Simulation summary

- AlPdRuSc in Pmmm: DFT-r2SCAN mean interband ε2 from 800 to 2500 nm 34
- BaCoAl4Si2 in P4/mmm: DFT-r2SCAN mean interband ε2 from 800 to 2500 nm 30
- PdNi$_{5}$ in Cmmm: DFT-r2SCAN mean interband ε2 from 800 to 2500 nm 36
- La4SnAsTe2 in P2/m: r²SCAN+rVV10 mean interband ε2 from 800 to 2500 nm 4.6
- La2Pt4CuSb3 in P-4m2: DFT-r2SCAN mean interband ε2 from 800 to 2500 nm 28
- Sn$_{3}$PtRh$_{2}$Y$_{3}$ in P$\bar{6}$2m: DFT-r2SCAN mean interband ε2 from 800 to 2500 nm 17
- NiCo$_{2}$Sb$_{6}$ in P$\bar{3}$1m: DFT-r2SCAN mean interband ε2 from 800 to 2500 nm 27
- Ti4Sn2C in I4/mmm: DFT-r2SCAN mean interband ε2 from 800 to 2500 nm 31